Simulation summary

Calculations on BaCoTeO6 (space group C2) with GW (G0W0 from r2SCAN) yield a theoretical Eg^dir of 2.01 eV, a theoretical SOC-corrected band gap of 2.00 eV, a Z(VBM) of 0.68 and a renormalisation factor Z at the conduction-band minimum of 0.65.
Calculations on EuMg3SiN4 (space group I41/a) with r²SCAN yield a theoretical Eg^dir of 0.52 eV.
With RPBE, we obtain for Hg3AsS4Cl (space group P6_3mc, hexagonal) (remark: it relaxed far from the starting structure) a theoretical Eg^dir of 1.93 eV.
With HSE06, we obtain for CrBa2O3Cl (space group P4/nmm, tetragonal) a theoretical Eg^dir of 3.36 eV.
With HSE06, we obtain for ordered MgTe0.8S0.2 (space group Immm, orthorhombic) a theoretical Eg^dir of 0.94 eV.
Calculations on Zn2MgTeO6 (space group C2/c, monoclinic) with HSE06 yield a theoretical Eg^dir of 3.83 eV, a theoretical SOC-corrected band gap of 3.64 eV and a theoretical direct band gap with SOC of 3.84 eV.
Calculations on Li2MgHf2N4 (space group R-3m) with HSE06 yield a theoretical Eg^dir of 3.57 eV and a theoretical SOC-corrected band gap of 2.50 eV.
Calculations on C14H12BrNO (space group P-1) with HSE06 yield a theoretical Eg^dir of 2.79 eV and a theoretical SOC-corrected band gap of 2.79 eV.